Computed values

crystal & space group & functional & result \\
\hline
Ta2Ni4Al3Ge3 & I4/mmm & MS-B86bl & cell volume (24 atoms) 322.4 Å³ \\
BaPb$_2$ & P$\bar{3}$m1, No. 164 & r2SCAN+rVV10 & conventional cell volume (Z = 1) 111.4 Å³ \\
Co$_3$Cu$_5$ & R$\bar{3}$m, No. 166 & GGA-PBEsol & unit cell volume (hexagonal axes, Z = 3) 262.8 Å³ \\
Se$_3$Te$_5$Zr$_4$ & Pm, No. 6 & rev-vdW-DF2 & cell volume V 338.9 Å³; number of formula units Z 1; volume per atom 28.24 Å³ \\
rocksalt MgS & Fm$\bar{3}$m, No. 225 & r²SCAN & unit-cell volume 141.0 Å³; number of atoms in the cell 8 \\
Cu$_5$In & P$\bar{6}$2m, No. 189 & MACE-MPA-0 (machine-learned potential) & unit cell volume (6 atoms) 81.73 Å³ \\
Be$_2$MgPo$_5$Zn$_2$ & C2, No. 5 & r2SCANh & cell volume 594.4 Å³; number of formula units Z 2 \\
CuSbSr$_2$ & I4/mmm, No. 139 & LDA & unit cell volume 221.2 Å³; number of atoms in the cell 8; volume per atom 27.65 Å³ \\
Al$_3$NiPd$_2$Zr$_3$ & P$\bar{6}$2m, No. 189 & GGA-PBEsol & unit cell volume 150.9 Å³; number of formula units Z 1 \\
Ag$_4$Br$_4$Ge$_3$H$_{12}$I$_8$P$_4$Sn & P1, No. 1 & HSE06 & unit cell volume 1027 Å³; number of atoms in the cell 36 \\
SmCuPb & P63/mmc & r²SCAN & unit cell volume (6 atoms) 141.4 Å³ \\
BTa & Fm$\bar{3}$m, No. 225 & AM05 & cell volume V (Z = 4) 94.50 Å³; volume per atom 11.81 Å³ \\
KScSe$_2$ & R$\bar{3}$m, No. 166 & r²SCAN & unit cell volume (hexagonal axes, 12 atoms) 313.3 Å³ \\
rocksalt CZr & Fm$\bar{3}$m, No. 225 & GGA-PBEsol & cell volume V (8 atoms) 101.8 Å³; volume per atom 12.72 Å³ \\
AuPd$_2$Pt & P4/mmm, No. 123 & r2SCAN-L & unit-cell volume 64.01 Å³; number of atoms in the cell 4 \\
AuCuZr & I4mm, No. 107 & LDA & volume of the conventional unit cell (6 atoms) 97.85 Å³; volume per atom 16.31 Å³ \\
Ba$_2$CF$_{12}$LiO$_3$RbTh$_4$ & C2/m, No. 12 & r2SCAN+rVV10 & unit cell volume 1464 Å³; number of atoms in the cell 96 \\
Mo$_3$Po$_2$S$_4$ & Cmcm, No. 63 & HSE06+D3 & conventional cell volume (Z = 4) 704.2 Å³; volume per atom 19.56 Å³ \\
In$_2$NSb & P$\bar{4}$m2, No. 115 & PET-MAD-S 1.6 (machine-learned potential) & unit cell volume 95.21 Å³; number of formula units Z 1; volume per atom 23.80 Å³ \\
CdHg$_2$Mg$_2$Te$_5$ & C222, No. 21 & HSE06 & volume of the unit cell 1388 Å³; number of formula units Z 4 \\
O$_4$SiZn$_2$ & Cmc2$_1$, No. 36 & rigid-ion Morse (force field) & unit cell volume 250.7 Å³; number of atoms in the cell 28 \\
SrAu2SnS4 & I222 & PET-MAD-S 1.6 (machine-learned potential) & conventional cell volume (Z = 2) 409.0 Å³ \\
MgO$_{10}$Si$_4$Zn & Amm2, No. 38 & GGA-PBE & cell volume (32 atoms) 314.8 Å³ \\
RuCu2Al & F-43m & WC & cell volume 201.0 Å³; number of formula units Z 4 \\